DFT results

Compound  Space group  Case  Method  r²SCAN adsorption energy of CH3 [eV]
Pr3Ni4As4  Immm, No. 71  (107) slab  DFT-r2SCAN  0.06